Calculated properties

When TiSe(10-10) deposited on rhombohedral InSe(0001) is calculated with r2SCAN+rVV10, the shortest interfacial contact distance is 3.38 Å and the dipole-induced potential shift at the interface is -0.212 eV.
When tetragonal Mn<sub>6</sub>FeCo in P4/mmm is calculated with r²SCAN, the vib. free energy (50 K) is 37 meV atom⁻¹, the vib. free energy (100 K) is 35 meV atom⁻¹, the vib. free energy (200 K) is 21 meV atom⁻¹, the vib. free energy (298 K) is -4 meV atom⁻¹, the vib. free energy (600 K) is -121 meV atom⁻¹ and the vib. free energy (1000 K) is -335 meV atom⁻¹.
When hexagonal YMg<sub>15</sub> in P-6m2 is calculated with r²SCAN, the maximum ρλ over the transport axes is 33.6 ×10⁻¹⁶ Ω m².
When an As dopant on a Se site (As<sub>Se</sub>) (site 3 of 3) in trigonal TaPtSSe<sub>3</sub> in P3m1 (substituted fraction x = 1/12) is calculated with r2SCAN+D3(BJ), the cell parameter a is 3.553 Å, the length of lattice vector c is 11.74 Å, the average nearest-neighbor distance at the 3-coordinate dopant site is 2.470 Å and the change in average atomic volume is -1.025 %.
We ran r²SCAN on monoclinic Ti<sub>2</sub>W<sub>3</sub>N<sub>5</sub> in C2/m and found that its mass density is 11.02 g/cm³, its atomisation energy per atom is 6.67 eV atom⁻¹ and its total density of states (TDOS) at E<sub>F</sub> is 0.29 per eV per atom.
We ran r2SCAN+rVV10 on NbAu<sub>2</sub>(10-10) deposited on Pt<sub>2</sub>B(0001) and found that its interfacial work of separation is 4.41 J m-2, its shortest interfacial contact distance is 2.57 Å and its work function difference (NbAu<sub>2</sub> minus Pt<sub>2</sub>B) is -1.21 eV.
We ran r²SCAN on tetragonal AgCu<sub>2</sub>PSe<sub>4</sub> in I-4 and found that its calculated E<sub>gap</sub> is 0.26 eV.
We ran r2SCAN+rVV10 on Ag<sub>3</sub>PO<sub>4</sub>(110) deposited on Ba<sub>4</sub>Ta<sub>2</sub>O<sub>9</sub>(10-10) and found that its interfacial work of separation is 0.810 J m-2, its shortest interfacial contact distance is 2.02 Å and its dipole-induced potential shift at the interface is 1.62 eV.
When tetragonal NaCu<sub>2</sub>VSe<sub>4</sub> in P-42m is calculated with r²SCAN, the wavenumber of the lowest-lying optical phonon at the Brillouin zone centre (negative if imaginary) is 59.38 cm-1.
When orthorhombic Zn<sub>3</sub>Ga<sub>2</sub>Al<sub>3</sub> in Immm is calculated with r²SCAN, the Zn 3d orbital occupancy per atom is 9.9, the occupied Zn 3d band centre relative to E<sub>F</sub> is -7.96 eV, the Ga 4s orbital occupancy per atom is 1.2, the occupied Ga 4s band centre relative to E<sub>F</sub> is -5.88 eV, the Ga 4p orbital occupancy per atom is 2.2 and the occupied Ga 4p band centre relative to E<sub>F</sub> is -4.60 eV.
When electrons in Sr3MgTa2O9 in P-3m1 is calculated with HSE06 + SOC, the S (300 K, doping 1e+18 cm⁻³) is -445 μV K⁻¹, the S (300 K, doping 1e+19 cm⁻³) is -253 μV K⁻¹, the S (300 K, doping 1e+20 cm⁻³) is -106 μV K⁻¹ and the S (300 K, doping 1e+21 cm⁻³) is -54 μV K⁻¹.
We ran HSE on interstitial Al in amorphous HfSiO4 (remark: this method missed its lab check; a learned potential made the glass) and found that its trap level σ over sites (vertical transition +2 → +3, energies from E<sub>v</sub>) is 0.70 eV and its trap level σ over sites (vertical transition +1 → +2, energies from E<sub>v</sub>) is 0.60 eV.
When LiS8 in C2/m is calculated with r2SCAN+D3(BJ) (remark: without LO-TO splitting), the highest phonon wavenumber at q = 0 (without LO–TO splitting) is 715 cm-1.
We ran r²SCAN on trigonal InGeO<sub>3</sub> in P-31m and found that its minimum germanium–oxygen bond distance d<sub>min</sub> is 1.79 Å and its minimum indium–oxygen bond distance d<sub>min</sub> is 2.16 Å.
We ran r2SCAN+rVV10 on rhombohedral LuBiTe<sub>3</sub> in R3m and found that its lattice thermal conductivity along the most conductive direction at room temperature (BTE, r2SCAN) is 2.86 W/mK.
When monoclinic Ta<sub>2</sub>V<sub>4</sub>Ge<sub>3</sub>C<sub>3</sub> in C2/c is calculated with r²SCAN, the Ta 5d orbital occupancy per atom is 4.0, the occupied Ta 5d band centre relative to E<sub>F</sub> is -3.89 eV, the V 3d orbital occupancy per atom is 3.9, the occupied V 3d band centre relative to E<sub>F</sub> is -2.73 eV, the Ge 4s orbital occupancy per atom is 1.4 and the occupied Ge 4s band centre relative to E<sub>F</sub> is -9.25 eV.
When orthorhombic CaBi<sub>2</sub>(O<sub>2</sub>)(PO<sub>4</sub>)<sub>2</sub> in Fdd2 is calculated with r²SCAN, the hole effective mass along the a axis is 0.65 m₀, the effective hole mass along the crystallographic c axis is 1.8 m₀ and the m<sub>h</sub>* (∥ b) is 2.1 m₀.
We ran B3LYP on triclinic MgLi<sub>2</sub>SiS<sub>4</sub> in P1 (remark: doubtful: it includes the strain energy of another functional's geometry) and found that its ΔE relative to the I-42m configuration is 99.07 meV atom⁻¹.
We ran r2SCAN+rVV10 on CsInP2S7 in C2 and found that its Cs 5p orbital occupancy per atom is 6.0, its mean energy of the filled cesium 5p states measured from the valence band edge is -7.22 eV, its In 5s orbital occupancy per atom is 0.9, its mean energy of the filled indium 5s states measured from the valence band edge is -5.98 eV, its In 5p orbital occupancy per atom is 1.6 and its P 3p orbital occupancy per atom is 2.8.
We ran vdW-DF2 on tetragonal Nd<sub>4</sub>InSbS<sub>9</sub> in P4<sub>3</sub>2<sub>1</sub>2 (remark: 4f levels left out) and found that its calculated E<sub>gap</sub> is 2.14 eV. Experiment gives Nd4InSbS9 (tetragonal) a band gap of 2.12 eV.
We ran r2SCAN with HSE06 band edges on Cl on O's site in YScO2(O2) in Cm (site 2a at 0.78 0 0.66) and found that its charge-state transition level (+/-) referenced to the VBM is 2.27 eV and its charge-state transition level (+/-) under the CBM is 3.18 eV.
We ran GGA-PBEsol on cubic LaPd<sub>5</sub> in F-43m and found that its ΔH<sub>f</sub> is -0.47 eV atom⁻¹.
When the (010) surface of Hf3Se4 in C2/m (8.9 Å film) is calculated with SCAN+rVV10 (remark: doubtful: it includes the strain energy of another functional's geometry), the specific surface energy is 0.96 J m-2.
When orthorhombic dysprosium cobaltite in Pnma is calculated with r2SCAN+U (remark: 4f levels left out), the E_above_hull is 0.0 meV atom⁻¹ and the mass density is 8.77 g/cm³.